First-principles data

TaNb2Zn in P4/mmm was studied in DFT-r2SCAN, where its interband ε2 (0.5 eV) equals 54, its interband ε2 (0.75 eV) equals 51, its interband ε2 (1 eV) equals 46, its interband ε2 (1.25 eV) equals 46, its interband ε2 (1.5 eV) equals 39 and its interband ε2 (2 eV) equals 24. Y4ZrCu5 in P4/mmm was studied in DFT-r2SCAN, where its interband ε2 (3 eV) equals 7.3 and its interband ε2 (5 eV) equals 8.7.